DFT results

B3Ir7Y2 [P6/mmm, #191] by DFT (r2SCAN) → distance to the convex hull 34 meV per atom, cohesive energy 7.05 eV/atom, electronic DOS g(EF) 0.47 per eV per atom, bare Sommerfeld coefficient 13.2 mJ/(mol K²), calculated density 14.96 g/cm3, heat of formation with spin-orbit effects included -0.647 eV/atom